DFT results

B1 Ga7 Ni21 (space group R-3) / r²SCAN / unit cell volume (hexagonal axes): 953.5 Å³ / number of atoms in the cell: 87
As6 Ba2 Cu7 O24 (space group P-1) / r²SCAN / volume of the conventional unit cell: 502.3 Å³ / number of atoms in the cell: 39 / volume per atom: 12.88 Å³
Li1 Pd1 Sn1 (space group P6$_{3}$/mmc) / r²SCAN / conventional cell volume (Z = 2): 103.7 Å³ / volume per atom: 17.29 Å³
Cd1 Hg1 S4 Zn2 (space group Ama2) / r²SCAN / volume of the conventional unit cell (32 atoms): 719.1 Å³
Ag2 Ba1 Zn1 (space group R-3m) / r²SCAN / unit cell volume (hexagonal axes): 316.4 Å³ / number of atoms in the cell: 12 / volume per atom: 26.37 Å³
Al1 B1 Cu2 Se4 (space group I-4) / PBEsol / unit cell volume (Z = 2): 301.5 Å³
NbRe2 (space group I4/mmm) / r²SCAN / unit cell volume (6 atoms): 94.62 Å³
Ag2 Se4 Si1 Sr1 (space group I222) / r2SCAN+rVV10 / cell volume V: 393.3 Å³ / number of atoms in the cell: 16
C$_{12}$H$_{10}$CuN$_{12}$ (space group P-1) / rVV10 / conventional cell volume (35 atoms): 368.0 Å³
B1 Cu1 F5 (space group P2$_{1}$2$_{1}$2$_{1}$) / r2SCAN+U+rVV10 / volume of the conventional unit cell: 308.6 Å³ / number of formula units Z: 4
O4 Sn1 Sr2 (space group Cmce) / TM / cell volume V: 420.5 Å³ / number of atoms in the cell: 28
S2 Se1 Te3 Zn6 (space group P3m1) / PBEsol / volume of the conventional unit cell (Z = 1): 287.1 Å³ / volume per atom: 23.92 Å³
Pb1 S3 Sn2 (space group I4/mmm) / rVV10 / volume of the unit cell: 314.8 Å³ / number of formula units Z: 2
N11 Ta4 Zr4 (space group P-1) / r²SCAN / unit cell volume: 261.4 Å³ / number of formula units Z: 1 / volume per atom: 13.76 Å³
zinc blende GaSb (space group F-43m) / SCAN / volume of the conventional unit cell (8 atoms): 228.8 Å³ / volume per atom: 28.60 Å³
Ga3 In1 S2 Te2 (space group Cm) / HSE06+D3 / unit-cell volume: 436.9 Å³ / number of formula units Z: 2 / volume per atom: 27.31 Å³
K2LiUBr6 (space group Fm-3m) / r2SCAN+U / unit cell volume (Z = 4): 1385 Å³ / volume per atom: 34.62 Å³
Co1 Mo1 P1 (space group P4/nmm) / r²SCAN / unit cell volume (Z = 2): 72.84 Å³ / volume per atom: 12.14 Å³
Os3 Pu5 (space group I4/mcm) / r²SCAN / volume of the unit cell: 701.8 Å³ / number of formula units Z: 4
C1 Ca2 La4 N1 Sn2 (space group I4/mmm) / HSE12s / volume of the conventional unit cell: 531.5 Å³ / number of atoms in the cell: 20
O3 Si1 Zn1 (space group Ibam) / MACE-MPA-0 (machine-learned potential) / cell volume V (Z = 8): 580.7 Å³
B4 Ti1 W1 (space group Immm) / PBE / unit-cell volume (Z = 2): 103.7 Å³
Co2 Fe3 Pt1 (space group P-3m1) / MACE-MPA-0 (machine-learned potential) / unit-cell volume (Z = 1): 75.67 Å³
beta-HgS (space group F-43m) / HSE06+D3 / cell volume: 199.5 Å³ / number of atoms in the cell: 8 / volume per atom: 24.94 Å³